1. ThCr2Si2-type KNi2Se2 in I4/mmm, tetragonal: r2SCAN, for the best-conducting or the mean polarisation energy of the lowest plasmon for the best-conducting or the mean polarisation 2.85 eV
2. tetragonal CaNi2Al2 in I4/mmm, tetragonal, wavelength: 555, thickness: 10: PBEsol, for the best-conducting or the mean polarisation energy of the lowest plasmon for the best-conducting or the mean polarisation 13.69 eV
3. orthorhombic SrPdIn in Pnma, orthorhombic: r2SCAN, for the best-conducting or the mean polarisation energy of the lowest plasmon for the best-conducting or the mean polarisation 11.10 eV
4. SrCaNb2O6 in Pmn21: r2SCAN, for the best-conducting or the mean polarisation energy of the lowest plasmon for the best-conducting or the mean polarisation 2.14 eV
5. Ca2MgTl3 in P4/mmm, wavelength: 250, thickness: 10: PBE, for the best-conducting or the mean polarisation energy of the lowest plasmon for the best-conducting or the mean polarisation 9.99 eV
6. CdTi2Si2N5 in R-3m: r2SCAN+rVV10, for the best-conducting or the mean polarisation energy of the lowest plasmon for the best-conducting or the mean polarisation 15.02 eV
7. tetragonal Lu4Se5 in I4/m, tetragonal: r2SCAN, for the best-conducting or the mean polarisation energy of the lowest plasmon for the best-conducting or the mean polarisation 1.81 eV
8. ScZrPCl2 in P3m1: r2SCAN+rVV10, for the best-conducting or the mean polarisation energy of the lowest plasmon for the best-conducting or the mean polarisation 20.22 eV
9. trigonal Mo3Ir4Sn8 in P-3m1, trigonal: r2SCAN, for the best-conducting or the mean polarisation (remark: above a zero of ε1 at 1.47 eV that is too damped to count) energy of the lowest plasmon for the best-conducting or the mean polarisation 18.07 eV
10. hexagonal LuMgPd in P-62m, hexagonal: r2SCAN, for the best-conducting or the mean polarisation energy of the lowest plasmon for the best-conducting or the mean polarisation 12.34 eV
11. orthorhombic Li2Bi in Cmcm, orthorhombic: r2SCAN+rVV10, for the best-conducting or the mean polarisation energy of the lowest plasmon for the best-conducting or the mean polarisation 12.59 eV
12. trigonal scandium diiodide in P-3m1, trigonal: r2SCAN+rVV10, for the best-conducting or the mean polarisation energy of the lowest plasmon for the best-conducting or the mean polarisation 1.63 eV
13. K2Au in I4/mmm, wavelength: 633, thickness: 10: PBE, for the best-conducting or the mean polarisation energy of the lowest plasmon for the best-conducting or the mean polarisation 1.89 eV